According to r2SCAN meta-GGA, Cu6Sn5 with 1/12 of the Cu sublattice occupied by Pt and 4/10 of the Sn sublattice by Bi (remark: it fails the test of stability) has an excess volume relative to the pure elements of -8.42 %, a formation energy relative to the pure elements of -0.0127 eV/atom and an energy above competing phases of 0.0773 eV/atom.